DFT results

Crystal  Space group  Case  Theory  Remark  Result
K2AgAs3Se6  P21/c  Se vacancy, site 4e at 0.09 0.22 0.06  HSE06  further charges may be stable  transition level above valence band (+2/+1) 0.10 eV; transition level below conduction band (+2/+1) 2.03 eV; transition level above valence band (+1/0) 0.82 eV; transition level below conduction band (+1/0) 1.31 eV
tetragonal NiRh4Ga5  P4/mmm  -  r2SCAN  -  volume 13.2 Å³/atom
ZrTa2W  P4/mmm  -  r2SCAN  -  states at the Fermi level 1.34 per eV per atom
rhombohedral MgAg4Sb2  R-3m  -  r2SCAN  -  quadrupole coupling size (Sb) 81.6 MHz; highest NQR line (Sb) 24.5 MHz
cubic K4IrH6  Im-3m  -  r2SCAN  -  volume 22.3 Å³/atom
orthorhombic BaAl3  Pmma  -  r2SCAN  -  colour CIELAB (L*) 83; colour CIELAB (a*) -1; colour CIELAB (b*) -1; colour CIELAB (C*) 1
monoclinic TlMnGeSe3  P21/m  -  r²SCAN+rVV10  -  states at the Fermi level 0.33 per eV per atom
tetragonal BaSr2RhIn  P4/mmm  -  r2SCAN  -  electrons per atom (filled shells, In 5p) 3.0; band centre from the Fermi level (filled shells, In 5p) -1.40 eV
hexagonal LaNi2Zn3  P6/mmm  -  r2SCAN  -  permittivity at 633 nm (ε1) -3.9; permittivity at 633 nm (ε2) 12
rhombohedral Ga3Al2P4As  R3m  under biaxial strain of +1.5% in the (0001) plane, other dimensions fixed  GFN1-xTB (tight binding)  -  energy relative to the unstrained cell 4.956 meV/atom; mean in-plane stress, positive in tension 2.293 GPa
NbRh2  Cmmm  (010) surface, ending in Rh over Nb  r2SCAN  -  tensile surface stress averaged over directions 3.7 N/m
monoclinic C12H12CoN10O2S2  P21/c  -  r²SCAN+rVV10  -  site moments (Co) 2.58 μB
triclinic ZrSeF2  P-1  -  r²SCAN+rVV10  -  volume 17.1 Å³/atom
amorphous Si2N2O  -  Fe_i  HSE06  this method missed its lab check in oxides; a learned potential made the glass  standard deviation over sites of the vertical level above valence band (charge +2 to +1) 0.31 eV; standard deviation over sites of the vertical level above valence band (charge +1 to 0) 0.17 eV; standard deviation over sites of the vertical level above valence band (charge 0 to +1) 0.46 eV
amorphous Zr57W22Si21  -  -  r2SCAN  a learned potential made the glass  density 8.343 g/cm³; mean coordination 12.127; mean bond length 3.036 Å; formation energy -0.205 eV/atom
La2MgGa7  P-4m2  -  r2SCAN  -  bulk modulus 70 GPa